DFT results

## Ti4SiC2(113) (#63)
r²SCAN results
γ_surf: 2.31 J/m2

## NiAs-type AlP(11-20), 7.2 Å slab
HSE results
remark: doubtful: it includes the strain energy of another functional's geometry
γ_surf: 0.59 J/m2